Calculated properties

## Co2Ge (P4/nmm)
r²SCAN results
magnetisation: 0.78 T
spin polarisation at Fermi level: -33 %

## NiPtO4 (P-3m1), -1% uniaxial strain along [0001]
r2SCAN+SOC results
mean electron mass: 1.25 m_e

## FeVP2O8F2 (P-1)
r2SCAN+U results
mean Bader basin volume (Fe): 7.5 Å³
mean Bader basin volume (V): 6.0 Å³
mean Bader basin volume (P): 2.8 Å³
mean Bader basin volume (O): 15.1 Å³
mean Bader basin volume (F): 13.4 Å³

## Ni3HfSi4 (Pm), (010) in-plane biaxial strain of -3%
HSE06 results
density of states within about 0.2 eV of the Fermi level: 0.299 states/eV per atom

## GaZn2AgTe4 (I-42m), electrons
r2SCAN with spin–orbit coupling results
Seebeck coefficient at 900 K (doping 1e+18 per cm³): -391 μV/K
Seebeck coefficient at 900 K (doping 1e+19 per cm³): -220 μV/K
Seebeck coefficient at 900 K (doping 1e+20 per cm³): -151 μV/K

## MgCu2SiSe2S2 (C2)
HSE06 results
calculated band gap: 2.50 eV

## AgCu3O2 (R-3m)
r²SCAN results
energy above hull: 77 meV/atom
cohesive energy: 3.81 eV/atom
density: 6.48 g/cm³

## orthorhombic aluminum tantalate (010) deposited on cubic indium arsenide (110)
r2SCAN+rVV10 results
work of separation: 0.394 J/m²
shortest distance across: 2.41 Å
interface dipole: 0.114 eV